Ca2PtCu3Al4 (P-4m2) by r2SCAN -> permittivity at 633 nm (ε1) -13, permittivity at 633 nm (ε2) 13
Sm2InGe2 (P4/mbm) by r2SCAN -> permittivity at 633 nm (ε1) 3.5, permittivity at 633 nm (ε2) 26
Ni2Sc3B2N3 (I4/mmm) by r2SCAN -> permittivity at 633 nm (ε1) 6.0, permittivity at 633 nm (ε2) 4.8
HfZr4C4 (I4/m) by r2SCAN -> permittivity at 633 nm (ε1) 4.0, permittivity at 633 nm (ε2) 15